{"compound": "CaHgSn", "space_group": "P63mc", "method": "r²SCAN", "intensity reflection coefficient at 450 nm [%]": 66, "intensity reflection coefficient at 550 nm [%]": 65, "intensity reflection coefficient at 633 nm [%]": 60, "intensity reflection coefficient at 650 nm [%]": 58}